First-principles data

According to r²SCAN, tetragonal CrBe₁₂ intermetallic (I4/mmm) has a field gradient Vzz (Cr) of -1.22 ×10²¹ V/m², a field gradient's asymmetry (Cr) of 0.00, a quadrupole coupling size (Cr) of 4.42 MHz and a highest NQR line (Cr) of 2.21 MHz.